Calculated properties

Task: estimate the PET-OMat, anharmonic (SCPH), static frequency at 300 K, on a structure that the potential relaxed and DFT didn't result for CsFeO2 (Pbca, No. 61) (temperature: 300).
Answer: static frequency of the lowest optical mode at Γ at 300 K by SCPH in a learned potential 16 cm⁻¹